First-principles data

## NaY2FeO6 [R-3]
DFT-LDA results
unit cell volume (hexagonal axes): 329.3 Å³
number of formula units Z: 3

## CoMnP [Pnma]
DFT (PBEsol) results
unit cell volume: 130.0 Å³
number of formula units Z: 4
volume per atom: 10.83 Å³